Computed values

| compound | space group | functional | unit cell volume (5 atoms) [Å³] |
|---|---|---|---|
| Rh2Al2Ge | P-3m1 | GGA-PBEsol | 76.12 |